First-principles data

Formula & Space group & Case & Theory & γel [mJ/(mol K²)] \\
\hline
orthorhombic LaNiSn2 & Cmcm, no. 63 & +0.8% biaxial strain in the (001) plane & PBEsol+DMFT & 5.136 \\